Simulation summary

| Formula | Symmetry | System | Theory | Average lattice thermal conductivity at 300 K from the Boltzmann transport equation (HSE06) [W/(m K)] | Smallest principal value of the HSE06 BTE lattice thermal conductivity tensor at 300 K [W/(m K)] | Lattice thermal conductivity anisotropy ratio κ_max/κ_min at 300 K (BTE, HSE06) | Mean relative phonon linewidth at 300 K (BTE, HSE06) [%] | Relative coherence contribution to the lattice thermal conductivity at 300 K (BTE, HSE06) [%] |
|---|---|---|---|---|---|---|---|---|
| Mg3TeO6 | R-3, no. 148 | temperature: 300 | Boltzmann equation in the hybrid HSE06 | 7.55 | 7.54 | 1.00 | 1.79 | 8.22 |